Computed values

Task: estimate the r2SCAN+rVV10 with HSE06 band edges result for a film of I4_1/a SrWO4(112) on Fd-3m Ge(111), lattice match 2.
Answer: Ev(SrWO4) - Ev(Ge) -4.27 eV and Ec(SrWO4) - Ec(Ge) 1.01 eV

Q: What does r²SCAN give for orthorhombic Ca3AlP3 [Pnma]?
A: The occupation n_3p per Al atom is 2.0, the occupation n_3p per P atom is 4.6 and the occupied P 3p band center relative to the valence band maximum is -1.75 eV.